{"compound": "Ti₃NbPd₂", "space_group": "P4/mmm, No. 123", "method": "DFT-r2SCAN", "unit cell volume [Å³]": 96.90, "number of formula units Z": 1}
{"compound": "TbV₄Fe₈", "space_group": "I4/mmm, No. 139", "method": "DFT-r2SCAN", "unit cell volume (Z = 2) [Å³]": 352.3, "volume per atom [Å³]": 13.55}